Calculated properties

Within PBEsol, RbCsMgBrCl3 in I4mm (+1% biaxial strain in the (001) plane) is found to have a lowest optical phonon at the zone centre (negative if imaginary) of 46.32 cm⁻¹.

Within r2SCAN, Ba2Zn2SbAsF2 in P4mm (at 300 K) (remark: These force constants put the top of the spectrum at 286 cm⁻¹, where frozen waves give 309, so the fit is doubtful) is found to have a frequency below which heat is carried in 100 nm grains (50%) of 53 cm-1 and a frequency below which heat is carried in 100 nm grains (90%) of 117 cm-1.